Compound, Symmetry, System, experiment, Theory, Remark, Result
SnAl₂Te, "I4̄2d, no. 122", -, -, r2SCAN+rVV10, -, D_calc 4.15 g/cm^3; ΔE vs. competing phases 84 meV atom⁻¹; E_coh 3.49 eV atom⁻¹
amorphous Si₂₆.₄Ga₈.₃O₆₅.₃, -, -, -, r2SCAN+rVV10, a learned potential made the glass, material density 2.73 g/cm^3
Sn₂In₃Mg, "Cmmm, no. 65", -, -, r2SCAN, -, D_calc 6.57 g/cm^3
"iron-chromium-boron glass (50 at.% Fe, 35 at.% Cr and 15 at.% B)", -, -, -, r2SCAN, a learned potential made the glass, material density 7.00 g/cm^3
amorphous Zn₁₇.₂Zr₁₂.₃In₁₁.₅O₅₉, -, -, -, r2SCAN+rVV10, a learned potential made the glass, material density 5.89 g/cm^3
Nb2MoO8, C2/m, -, -, r2SCAN, -, D_calc 4.476 g/cm^3; average nearest-neighbor distance 1.882 Å; cell length a 20.67 Å; b-axis lattice constant 3.795 Å; cell parameter along the c axis 3.876 Å; β (conventional cell) 90.31 deg
Pb₃S₂Te, "P3̄m1, no. 164", "P3m1-type order, 17% pairs of dissimilar atoms", -, HSE06, -, D_calc 7.758 g/cm^3; average nearest-neighbor distance 3.055 Å; cell length a 4.344 Å; cell parameter along the c axis 21.30 Å
SrAlTaO5, C2/c, -, -, r2SCAN+rVV10, -, D_calc 5.93 g/cm^3; ΔE vs. competing phases 26 meV atom⁻¹; E_coh 6.90 eV atom⁻¹
amorphous Hf₁₈.₅Al₁₇.₈O₆₃.₇, -, -, -, r2SCAN+rVV10, a learned potential made the glass, material density 7.044 g/cm^3; E-modulus 169 GPa; average cation coordination number 5.65; mean bond length ⟨d⟩ 1.987 Å; ΔE_f -3.51 eV atom⁻¹
SnNa₂SCl₂, "Imm2, no. 44", -, -, r2SCAN+rVV10, -, D_calc 3.15 g/cm^3; ΔE vs. competing phases 98 meV atom⁻¹; E_coh 3.41 eV atom⁻¹
MgZnTiGeN4, I-4, -, -, r2SCAN, -, D_calc 4.65 g/cm^3; ΔE vs. competing phases 84 meV atom⁻¹; E_coh 4.73 eV atom⁻¹
LaCuS2, P21/c, -, "density 5.29 g/cm³ (monoclinic, single crystal, directly measured density)", r2SCAN, -, D_calc 5.35 g/cm^3; ΔE vs. competing phases 12 meV atom⁻¹; E_coh 5.12 eV atom⁻¹
Sb₂TeS₂, "C2/m, no. 12", -, -, r2SCAN+rVV10, -, D_calc 4.79 g/cm^3
Sb₂STe₂, "C2/m, no. 12", -, -, r2SCAN+D3(BJ), -, D_calc 5.368 g/cm^3; average nearest-neighbor distance 2.766 Å; cell length a 14.67 Å; b-axis lattice constant 4.095 Å; cell parameter along the c axis 12.47 Å; β (conventional cell) 118.7 deg
"amorphous silicon-arsenic-tellurium-sulfur (30 at.% Si, 35 at.% As, 12 at.% Te and 23 at.% S)", -, -, -, r2SCAN+rVV10, a learned potential made the glass, material density 3.487 g/cm^3; E-modulus 27.627 GPa; average atomic coordination 2.957; mean bond length ⟨d⟩ 2.363 Å; ΔE_f -0.155 eV atom⁻¹
NiTa₄As, "I422, no. 97", -, -, r2SCAN, -, D_calc 14.83 g/cm^3; ΔE vs. competing phases -65 meV atom⁻¹; E_coh 6.99 eV atom⁻¹; N(E_F) 0.51 per eV per atom